tetragonal ScMgHf₂N (P4/mmm) by r2SCAN -> energy above hull 110 meV/atom, cohesive energy 5.42 eV/atom, states at Fermi level 0.45 per eV per atom, unenhanced Sommerfeld coefficient 5.35 mJ/(mol K²), density 8.23 g/cm³, formation energy with spin-orbit coupling -0.774 eV/atom
monoclinic Cu₄NiSi₂S₇ (C2), at 6 GPa by PBEsol+DMFT -> electronic heat capacity coefficient γ 34.52 mJ/(mol K²)
Mn2Al5Ge5 (Cmcm) by r2SCAN -> energy above hull 115 meV/atom, cohesive energy 3.68 eV/atom, states at Fermi level 0.34 per eV per atom, unenhanced Sommerfeld coefficient 9.6 mJ/(mol K²), density 5.13 g/cm³
monoclinic V₃CrIr₆ (P2₁/m) by r2SCAN -> energy above hull 36 meV/atom, cohesive energy 6.50 eV/atom, states at Fermi level 0.65 per eV per atom, unenhanced Sommerfeld coefficient 15.2 mJ/(mol K²), density 16.45 g/cm³, formation energy with spin-orbit coupling -0.478 eV/atom
orthorhombic SrCaSi (Pnma) by r2SCAN -> isochoric heat capacity (50 K) 24.6 J/(mol K), isochoric heat capacity (100 K) 50.4 J/(mol K), isochoric heat capacity (200 K) 66.9 J/(mol K), isochoric heat capacity (298 K) 71.1 J/(mol K), isochoric heat capacity (600 K) 73.8 J/(mol K), isochoric heat capacity (1000 K) 74.4 J/(mol K)
monoclinic MoRu₆ (C2/m), -2.4% biaxial strain in the (001) plane by PBEsol+DMFT -> electronic heat capacity coefficient γ 19.775 mJ/(mol K²)
rock-salt ThC (Fm-3m) by r2SCAN -> superconducting gap 0.91 meV, gap spread 100 %, London penetration depth 75 nm, coherence length 63 nm, Sommerfeld coefficient with phonon enhancement 3.2 mJ/(K² mol of formula units), states of both spins at Fermi level 0.40 per eV per atom; vs measured: Sommerfeld coefficient = 2.92 mJ/(mol K²)
CoNiTe2O2 (P4mm), -2.4% biaxial strain in the (001) plane by PBEsol+DMFT -> electronic heat capacity coefficient γ 21.372 mJ/(mol K²)
orthorhombic Sc₂Zn₃In₃ (Pmmm) by r2SCAN -> energy above hull 26 meV/atom, cohesive energy 2.82 eV/atom, states at Fermi level 0.42 per eV per atom, unenhanced Sommerfeld coefficient 8.00 mJ/(mol K²), density 6.78 g/cm³
orthorhombic LaGe₅ (Immm) by r2SCAN -> isochoric heat capacity (50 K) 66.6 J/(mol K), isochoric heat capacity (100 K) 115.2 J/(mol K), isochoric heat capacity (200 K) 139.2 J/(mol K), isochoric heat capacity (298 K) 144.6 J/(mol K), isochoric heat capacity (600 K) 148.2 J/(mol K), isochoric heat capacity (1000 K) 149.4 J/(mol K)
tetragonal BaIn₃Bi (I4mm) by r²SCAN+rVV10 -> energy above hull 98 meV/atom, cohesive energy 2.97 eV/atom, states at Fermi level 0.37 per eV per atom, unenhanced Sommerfeld coefficient 4.35 mJ/(mol K²), density 7.09 g/cm³, formation energy with spin-orbit coupling -0.426 eV/atom
NiAs-type TiS(112̄0) slab, 4.8 Å film by PBEsol+DMFT -> electronic heat capacity coefficient γ 7.482 mJ/(mol K²)
hexagonal HoMn₂ (P6₃/mmc) by r2SCAN -> energy above hull 11 meV/atom, states at Fermi level 0.77 per eV per atom, unenhanced Sommerfeld coefficient 5.40 mJ/(mol K²), density 7.73 g/cm³, net moment without 4f moments 0.00 μB per formula unit
quadruple perovskite CaCu₃Ru₄O₁₂ by r2SCAN -> isochoric heat capacity (50 K) 40 J/(mol K), isochoric heat capacity (100 K) 148 J/(mol K), isochoric heat capacity (200 K) 304 J/(mol K), isochoric heat capacity (298 K) 384 J/(mol K), isochoric heat capacity (600 K) 464 J/(mol K), isochoric heat capacity (1000 K) 486 J/(mol K)
tetragonal RhPdZn₂ (P4/mmm) by r2SCAN -> energy above hull 0.0 meV/atom, cohesive energy 3.68 eV/atom, states at Fermi level 0.21 per eV per atom, unenhanced Sommerfeld coefficient 1.96 mJ/(mol K²), density 10.41 g/cm³
monoclinic Sc₅PSe₅ (C2/m) by r2SCAN -> energy above hull 4 meV/atom, cohesive energy 5.21 eV/atom, states at Fermi level 0.34 per eV per atom, unenhanced Sommerfeld coefficient 8.9 mJ/(mol K²), density 4.56 g/cm³
a-Ta₀.₇₄Si₀.₂₆O₂.₃₇ by r²SCAN+rVV10 (remark: a learned potential made the glass) -> vibrational entropy at 300 K 2.31 k_B per atom, zero-point energy 79.4 meV/atom
orthorhombic CaYGa (Cmcm) by r2SCAN -> energy above hull 56 meV/atom, cohesive energy 3.47 eV/atom, states at Fermi level 0.64 per eV per atom, unenhanced Sommerfeld coefficient 4.56 mJ/(mol K²), density 3.64 g/cm³
CaZn2Ga3 (P6/mmm) by r2SCAN -> energy above hull 135 meV/atom, cohesive energy 2.49 eV/atom, states at Fermi level 0.32 per eV per atom, unenhanced Sommerfeld coefficient 4.56 mJ/(mol K²), density 5.65 g/cm³
hexagonal Ta₁₆C₈SbAs₇ (P6̄m2) by r²SCAN, harmonic -> ratio of the lowest phonon gap's upper edge to its lower (1 if there is no gap) by r2SCAN 2.07, zero-point energy by r2SCAN 49.2 meV per atom, vibrational entropy at 298 K by r2SCAN 861 J/(mol K)
rhombohedral Ti₅Ni₃ (R3̄m), double counting: fixed, bands: pbesol, kelvin: 600 by PBEsol+DMFT at 600 K with a fixed double counting -> magnetic ions' share of the states at the poorer edge of the gap by DMFT, taken as 0 if there is no gap or a wide band sets it 0.00 %, electronic heat capacity coefficient by DMFT 34.48 mJ/(mol K²)
rhombohedral Y₂Fe₃Al (R3̄m) by r2SCAN -> energy above hull 55 meV/atom, cohesive energy 4.42 eV/atom, states at Fermi level 0.69 per eV per atom, unenhanced Sommerfeld coefficient 9.78 mJ/(mol K²), density 5.89 g/cm³
rhombohedral LaY₂Cu₂Al₇ (R3̄m) by r2SCAN -> energy above hull 0.0 meV/atom, cohesive energy 4.31 eV/atom, states at Fermi level 0.43 per eV per atom, unenhanced Sommerfeld coefficient 12.2 mJ/(mol K²), density 4.64 g/cm³
orthorhombic Ti₃MoZn₂ (Cmmm) by r2SCAN -> energy above hull 2 meV/atom, cohesive energy 4.00 eV/atom, states at Fermi level 0.96 per eV per atom, unenhanced Sommerfeld coefficient 13.62 mJ/(mol K²), density 6.61 g/cm³
orthorhombic La₄GeSbN (Cmcm) by r²SCAN+rVV10 -> energy above hull 76 meV/atom, cohesive energy 5.26 eV/atom, states at Fermi level 0.54 per eV per atom, unenhanced Sommerfeld coefficient 8.96 mJ/(mol K²), density 6.40 g/cm³, formation energy with spin-orbit coupling -1.178 eV/atom
trigonal Ba₂PtSn₆ (P3̄m1) by r2SCAN -> energy above hull 62 meV/atom, cohesive energy 3.83 eV/atom, states at Fermi level 0.38 per eV per atom, unenhanced Sommerfeld coefficient 8.19 mJ/(mol K²), density 7.46 g/cm³, formation energy with spin-orbit coupling -0.570 eV/atom
rhombohedral Mn₄TiS₈ (R3̄m) by r2SCAN -> energy above hull 71 meV/atom, cohesive energy 4.15 eV/atom, states at Fermi level 0.40 per eV per atom, unenhanced Sommerfeld coefficient 12.2 mJ/(mol K²), density 3.59 g/cm³
ZrTiAg, slab cut parallel to the (101) plane, about 10 Å thick, with Li for the outermost Ag by PBEsol+DMFT -> electronic heat capacity coefficient γ 13.164 mJ/(mol K²)
MgZn6Ga8 (R-3) by r2SCAN -> energy above hull 129 meV/atom, cohesive energy 2.12 eV/atom, states at Fermi level 0.30 per eV per atom, unenhanced Sommerfeld coefficient 10.6 mJ/(mol K²), density 6.00 g/cm³
Fe5Ga2Si (I4/mmm) by PBEsol+DMFT -> electronic heat capacity coefficient γ 58.272 mJ/(mol K²)
rhombohedral Hg₂In₂S (R3̄m) by r²SCAN, harmonic, at constant volume -> harmonic heat capacity at 298 K by r2SCAN 122.5 J/(mol K)
tetragonal HfMoSn (I4mm) by PBEsol+DMFT -> electronic heat capacity coefficient γ 1.839 mJ/(mol K²)